Computed values

formula & space group & theory & result \\
\hline
Ag5Br4F2 & C2/m & r2SCAN+rVV10 & average QTAIM atomic volume of Ag 18.9 Å^3; average QTAIM atomic volume of Br 31.6 Å^3; average QTAIM atomic volume of F 14.8 Å^3 \\
ordered Rb0.5Li0.5HgCl3 & R-3 & r2SCAN+rVV10 & average QTAIM atomic volume of Rb 28.1 Å^3; average QTAIM atomic volume of Li 3.7 Å^3; average QTAIM atomic volume of Hg 19.5 Å^3; average QTAIM atomic volume of Cl 30.6 Å^3 \\